Laboratory data

- BaSiNb10O19 (P63, Z = 2, single crystal, single-crystal X-ray diffraction): cell volume (measured) 760 Å³, or 12.26 Å³ per atom
- CsTlO2 (α-NaFeO2 type, R-3m, hexagonal axes, 12 atoms per cell): cell volume (measured) 207 Å³, or 17.25 Å³ per atom